When Pb2Zn2S3Se [No. 156] is calculated with LDA, the unit cell volume (8 atoms) is 204.5 Å³ and the volume per atom is 25.56 Å³.

We ran r2SCAN on SbNbC2 [P63mc] and found that its cell volume (Z = 2) is 156.2 Å³.

When CsBeF3 [P212121] is calculated with PBEsol, the volume of the conventional unit cell (20 atoms) is 369.9 Å³ and the volume per atom is 18.49 Å³.

When Zr3TaSe8 [No. 10] is calculated with r2SCAN+rVV10, the unit-cell volume (Z = 1) is 302.4 Å³.